With DFT-LDA, we obtain for orthorhombic GeS [Pnma] a cell volume V of 152.2 Å³ and a number of formula units Z of 4.
Calculations on Li2GeTeO6 [No. 146] with HSE06 hybrid DFT yield a cell volume V (hexagonal axes) of 313.5 Å³ and a number of atoms in the cell of 30.
With GAM, we obtain for Na2Tl3Br5 [No. 12] a cell volume V (20 atoms) of 722.4 Å³ and a volume per atom of 36.12 Å³.
Calculations on YPd2Al [No. 194] with BLYP yield a cell volume V (8 atoms) of 159.1 Å³ and a volume per atom of 19.89 Å³.